crystal, space group, method, shear modulus [GPa], Young's modulus [GPa], Poisson ratio, density [g/cm³], hydrostatic bulk modulus [GPa], universal anisotropy index
Mg3Mn4O7, Immm, r²SCAN+U, 88.6, 225, 0.27, 4.66, 161, 0.20